When Sc2ZrN3 (Immm, #71) (-1.5% axial strain along [010] at fixed cross-section) is calculated with GGA-PBEsol, the lowest optical phonon at the zone centre (negative if imaginary) is 222.4 cm⁻¹.
We ran r²SCAN on Nb2AgC (R-3m, #166) and found that its lowest optical phonon at the zone centre (negative if imaginary) is 71.15 cm⁻¹.
When SrCaO2 (P4/mmm) (on the lattice of CaCdO2) is calculated with r²SCAN, the lowest optical phonon at the zone centre (negative if imaginary) is 139.8 cm⁻¹.
When BaPt4Cd (F-43m) (+2% biaxial strain in the (001) plane) is calculated with GGA-PBEsol, the lowest optical phonon at the zone centre (negative if imaginary) is 55.59 cm⁻¹.
When LaGaSe2 (P21, #4) ((001)-plane biaxial strain: +3%) is calculated with GGA-PBEsol, the lowest optical phonon at the zone centre (negative if imaginary) is 45.27 cm⁻¹.
We ran PET-MAD-S 1.6 (machine-learned potential) on In4GaPSb4 (R3m) and found that its lowest optical phonon at the zone centre (negative if imaginary) is 27.59 cm⁻¹.
When Sc4HfCu (P4/mmm, #123) is calculated with GGA-PBEsol, the lowest optical phonon at the zone centre (negative if imaginary) is 57.23 cm⁻¹, the resistivity from phonons at 300 K (in the basal plane) is 71.95 μΩ cm, the resistivity from phonons at 300 K (along c) is 158.6 μΩ cm, the electron-phonon coupling constant λ is 0.692 and the electrons' mean free path at 300 K is 2.018 nm.
We ran PET-OMat-S (machine-learned potential) on Sc2CrS4 (C2/m, #12) and found that its lowest optical phonon at the zone centre (negative if imaginary) is 107.8 cm⁻¹.
We ran DFT-LDA on GaSn2 (C2/m) and found that its lowest optical phonon at the zone centre (negative if imaginary) is 21.90 cm⁻¹.
We ran r²SCAN on CsCl-type NiMn (+3% [001] uniaxial strain) and found that its lowest optical phonon at the zone centre (negative if imaginary) is 256.6 cm⁻¹.
When CoPt2Sn (P4/mmm) (on the lattice of RhPt2Sn) is calculated with r²SCAN, the lowest optical phonon at the zone centre (negative if imaginary) is 17.47 cm⁻¹.
We ran PET-MAD-S 1.6+D3(BJ) (machine-learned potential) on In2AlSb3 (P3m1, #156) and found that its lowest optical phonon at the zone centre (negative if imaginary) is 24.04 cm⁻¹.